Calculated properties

We ran HSE06 hybrid DFT on a defect pair of a carbon-on-silicon antisite defect and a substitutional fluorine impurity at the carbon site (C$_\text{Si}$–F$_\text{C}$) in 4H-silicon carbide [P6$_3$mc, No. 186] (remark: shallow levels aren't counted) and found that its highest stable charge state is 3 e and its lowest stable charge state is -3 e.

We ran HSE06 hybrid DFT on a defect pair of a substitutional tin impurity at the hafnium site and a fluorine interstitial (Sn$_\text{Hf}$–F$_\text{i}$) in monoclinic hafnium oxide [P2$_1$/c, No. 14] (remark: Sn_Hf–F_i(+1) can rearrange into a lower defect; Sn_Hf–F_i(+1) is lower with its parts further apart; Sn_Hf–F_i can rearrange into a lower defect; shallow levels aren't counted) and found that its highest stable charge state is 1 e.